Simulation summary

ZnNi$_3$B$_4$O$_{10}$ in P1 was studied in r²SCAN+U, where its volume of the conventional unit cell (Z = 1) equals 169.6 Å³.

the calcium thulium manganese carbide CaTm$_3$Mn$_4$C$_4$ in P-4m2 was studied in r2SCAN, where its volume of the conventional unit cell equals 193.6 Å³ and its number of atoms in the cell equals 12.

Within PBE, the Zn-Al compound ZnAl$_2$ in I4/mcm is found to have a volume of the conventional unit cell of 199.5 Å³ and a number of atoms in the cell of 12.

Within MACE-MPA-0 (machine-learned potential), the Mn-Ga compound Mn$_8$Ga in I4/mmm is found to have a volume of the conventional unit cell of 208.3 Å³, a number of formula units Z of 2 and a volume per atom of 11.57 Å³.

InUBr6 in C2/m was studied in r²SCAN+rVV10, where its volume of the conventional unit cell equals 573.9 Å³ and its number of atoms in the cell equals 16.

Within r2SCAN, KNaSO$_4$ in P3 is found to have a volume of the conventional unit cell of 193.5 Å³, a number of formula units Z of 2 and a volume per atom of 13.82 Å³.

the Zr-Au-Sn compound ZrAuSn in P6$_3$/mmc was studied in PBEsol, where its volume of the conventional unit cell equals 120.0 Å³, its number of atoms in the cell equals 6 and its volume per atom equals 20.00 Å³.

Within r2SCAN, beta-niobium hemicarbide in P-31m is found to have a volume of the conventional unit cell of 126.5 Å³ and a number of formula units Z of 3.

Within HSE06, the lanthanum bismuth oxide La$_{10}$Bi$_8$O$_{27}$ in P1 is found to have a volume of the conventional unit cell (Z = 1) of 817.2 Å³.

BeCN$_2$ in Pmc2$_1$ was studied in r2SCAN, where its volume of the conventional unit cell (8 atoms) equals 83.92 Å³ and its volume per atom equals 10.49 Å³.

Within r²SCAN+U, double perovskite barium manganese tungstate in Fm-3m is found to have a volume of the conventional unit cell of 556.0 Å³ and a number of formula units Z of 4.

Within r2SCAN, Ag$_3$AsSe$_3$ in R3c is found to have a volume of the conventional unit cell (hexagonal axes) of 1006 Å³ and a number of formula units Z of 6.

Within SOGGA11, zinc-blende MgSe in F-43m (remark: doubtful: the cells may be in different spin or electronic states, so their differences needn't come from the stated change) is found to have a volume of the conventional unit cell (Z = 4) of 220.2 Å³.

Within r2SCAN, CaNbNO$_2$ in P4mm is found to have a volume of the conventional unit cell (Z = 1) of 68.57 Å³.

Ba2Sm2ZnMn2FeO10 in P-4m2 was studied in r²SCANh, where its volume of the conventional unit cell equals 474.1 Å³ and its number of atoms in the cell equals 36.

Within HSE06, tetragonal LaVO4 in I41/amd is found to have a volume of the conventional unit cell (Z = 4) of 362.6 Å³.